1. Y2Cu3Be14 (space group R3m): DFT-PBE volume per atom 10.8 Å3/atom
2. Zr3Hg (space group Pm-3n), wavelength: 633, thickness: 10: PBEsol, for the best-conducting or the mean polarisation (remark: above a zero of ε1 at 0.40 eV that is too damped to count) ħω_p of the lowest plasmon (most conductive polarisation or polarisation average) 15.30 eV
3. Na2SbAsSe4 (space group P1): DD-RSH-CAM with spin-orbit coupling calculated DD-RSH-CAM minimum direct gap minus fundamental gap 0.00 eV
4. Mo3Mg2BaO12 (space group P63/m): r²SCAN+U density ρ 3.52 g/cm3, energy relative to competing phases 32 meV per atom
5. GaSb:Be ([Be] = 10^19.72 cm⁻³, growth temperature 500 °C, anion share 0.8): VASP (PBEsol) log10 of the hole concentration in cm⁻³ 19.72, log₁₀ of the concentration of compensating charges in cm⁻³ 13.39, log10 concentration at the solubility limit (at./cm³) 20.32, supersaturation (μ − μ_sat) -0.284 eV
6. Ga2SrSe4 (space group Ama2): r²SCAN+D3 ΔEf -1.24 eV atom⁻¹
7. Re2Hg3O8S2 (space group C2/c): DFT-HSE06 calculated band-gap energy 4.70 eV
8. SnAg2Au (space group P-6m2): MACE-MPA-0 (machine-learned potential) minimum optical phonon frequency ω_min at the Γ point (imaginary modes negative) 40.85 cm⁻¹
9. ZnCuScLi (space group F-43m): DFT-PBE volume per atom 16.2 Å3/atom
10. MoBi2O5I2 (space group Amm2): r²SCAN+rVV10 ΔEf -1.40 eV atom⁻¹
11. ordered Zn0.5Hg0.5Se (space group P-4m2): DFT-PBEsol polycrystalline shear wave velocity 1.686 km/s, θD from elastic constants 191.6 K
12. Fe2AgOF5 (space group Imma): r²SCAN+U calculated minimum vertical gap between the valence and conduction bands 1.66 eV